Computed values

Q: What does PBEsol+DMFT give for TaFe4Cd (space group F-43m)?
A: The electronic specific heat coefficient is 74.16 mJ/(mol K²).

Q: What does DFT-r2SCAN give for Hf2PdPt9 (space group P4/mmm)?
A: The energy above the hull (EAH) is 5 meV/atom, the cohesive energy E_c is 6.45 eV atom⁻¹, the N(E_F) is 0.80 per eV per atom, the bare Sommerfeld coefficient is 22.8 mJ/(mol K²), the ρ_calc is 19.44 g/cm³ and the SOC-corrected formation energy is -0.768 eV atom⁻¹.

Task: estimate the PBEsol+DMFT result for a 2D form of Ti2PS2 (space group R-3m, No. 166) (layer count 1).
Answer: electronic specific heat coefficient 6.330 mJ/(mol K²)

Task: estimate the PET-MAD, harmonic, on a structure that the potential relaxed and DFT didn't result for Pd3Cu2Te4 (space group R-3m, No. 166).
Answer: MLIP ratio of the top to the bottom of the first phonon gap (1 if gapless) 1.2, ZPE (MLIP) 19.4 meV/atom and MLIP vibrational entropy S_vib at 298 K 403.2 J/(mol K)

Task: estimate the DFT-r2SCAN result for Mg2Ca6N (space group Fm-3m, No. 225).
Answer: energy above the hull (EAH) 0.0 meV/atom, cohesive energy E_c 2.66 eV atom⁻¹, N(E_F) 0.62 per eV per atom, bare Sommerfeld coefficient 13.05 mJ/(mol K²) and ρ_calc 1.83 g/cm³

Task: estimate the DFT-r2SCAN result for GaAu2Ag2 (space group Cmcm, No. 63).
Answer: energy above the hull (EAH) 65 meV/atom, cohesive energy E_c 3.15 eV atom⁻¹, N(E_F) 0.32 per eV per atom, bare Sommerfeld coefficient 3.75 mJ/(mol K²), ρ_calc 12.66 g/cm³ and SOC-corrected formation energy -0.062 eV atom⁻¹

Q: What does DFT-PBEsol give for CuSr2O2Br (space group R-3m, No. 166)?
A: The lowest Γ-point phonon frequency excluding acoustic modes (imaginary reported as negative) is 56.36 cm⁻¹, the directionally averaged linear coefficient of thermal expansion (CTE) at 300 K is 11.39 ppm/K, the thermodynamic Grüneisen parameter γ_th at 300 K is 1.088, the Cp (300 K) is 133.62 J/(mol K) and the third-law entropy at 298.15 K is 194.46 J/(mol K).

Task: estimate the DFT-r2SCAN result for Rh2GeAs (space group Pmc21).
Answer: energy above the hull (EAH) 0.0 meV/atom, cohesive energy E_c 5.01 eV atom⁻¹, N(E_F) 0.16 per eV per atom, bare Sommerfeld coefficient 1.56 mJ/(mol K²) and ρ_calc 9.57 g/cm³

Q: What does DFT-r2SCAN give for Ga2Ir2Y (space group I4/mmm, No. 139)?
A: The energy above the hull (EAH) is 90 meV/atom, the cohesive energy E_c is 5.53 eV atom⁻¹, the N(E_F) is 0.63 per eV per atom, the bare Sommerfeld coefficient is 7.35 mJ/(mol K²), the ρ_calc is 11.25 g/cm³ and the SOC-corrected formation energy is -0.717 eV atom⁻¹.

Task: estimate the DFT-r2SCAN result for AgPd4Fe (space group Pmmm, No. 47).
Answer: energy above the hull (EAH) 43 meV/atom, cohesive energy E_c 4.08 eV atom⁻¹, N(E_F) 0.50 per eV per atom, bare Sommerfeld coefficient 7.08 mJ/(mol K²) and ρ_calc 10.92 g/cm³

Q: What does r²SCAN+rVV10 give for ZrIn3Sc3Se8 (space group R-3m, No. 166)?
A: The energy above the hull (EAH) is 26 meV/atom, the cohesive energy E_c is 4.62 eV atom⁻¹, the N(E_F) is 0.02 per eV per atom, the bare Sommerfeld coefficient is 0.8 mJ/(mol K²) and the ρ_calc is 5.10 g/cm³.

Task: estimate the r²SCAN+rVV10 result for melt-quenched amorphous As–Se–S (5 at.% As, 51 at.% Se and 44 at.% S) (remark: a learned potential made the glass).
Answer: S_vib(300 K) 4.75 k_B per atom and zero-point energy per atom 32.4 meV/atom

Task: estimate the DFT-r2SCAN result for CoCuRbSe3 (space group P2_1/m, No. 11).
Answer: energy above the hull (EAH) 54 meV/atom, cohesive energy E_c 3.39 eV atom⁻¹, N(E_F) 0.50 per eV per atom, bare Sommerfeld coefficient 7.14 mJ/(mol K²) and ρ_calc 5.41 g/cm³

Task: estimate the PBEsol+DMFT result for InNi2IrB (space group P4/mmm, No. 123).
Answer: electronic specific heat coefficient 7.620 mJ/(mol K²)

Task: estimate the DFT-r2SCAN result for CdMgO2 (space group Cm, No. 8).
Answer: constant-volume heat capacity (Cv, 50 K) 16.4 J/(mol K), constant-volume heat capacity (Cv, 100 K) 33.2 J/(mol K), constant-volume heat capacity (Cv, 200 K) 62.8 J/(mol K), constant-volume heat capacity (Cv, 298 K) 78.8 J/(mol K), constant-volume heat capacity (Cv, 600 K) 93.6 J/(mol K) and constant-volume heat capacity (Cv, 1000 K) 97.6 J/(mol K)

Task: estimate the PBEsol+DMFT result for MoNbTaZrS8 (space group Pmm2, No. 25).
Answer: electronic specific heat coefficient 24.44 mJ/(mol K²)